First-principles data

Q: What does diffusion Monte Carlo on cohesion (with LDA's fixed nodes, against r2SCAN) give for PbFCl-type BaBrH?
A: The ΔE_coh (DMC − DFT) is 0.06 eV per atom.

Task: estimate the diffusion Monte Carlo on cohesion (with LDA's fixed nodes, against r2SCAN) result for CsSrBr3 (Pnma).
Answer: ΔE_coh (DMC − DFT) 0.10 eV per atom

Q: What does diffusion Monte Carlo on cohesion (with LDA's fixed nodes, against r2SCAN) give for brownmillerite-type Al₂Ca₂O₅?
A: The ΔE_coh (DMC − DFT) is -0.07 eV per atom.

Task: estimate the diffusion Monte Carlo on cohesion (with LDA's fixed nodes, against r2SCAN) result for SrBe3O4 (P-62c).
Answer: ΔE_coh (DMC − DFT) -0.11 eV per atom